1. hexagonal NiGe (space group #194): r2SCAN meta-GGA shear modulus 56.7 GPa, modulus of elasticity 152 GPa, Poisson coefficient 0.34, mass per unit volume 7.93 g/cm³, B 155 GPa, universal anisotropic index 2.1
2. CrAmS3 (space group Pnma): r2SCAN meta-GGA site-resolved magnetic moment (Cr) 2.73 μB, site-resolved magnetic moment (Am) 6.06 μB
3. tetragonal Al$_{2}$SbP (space group #122): strained cells' stresses (r2SCAN+rVV10) longitudinal modulus used as AMSET input 128 GPa
4. tetragonal VRh$_{4}$Ga$_{3}$ (space group #123): r2SCAN meta-GGA d ln M/d ln V 0.77, B 209 GPa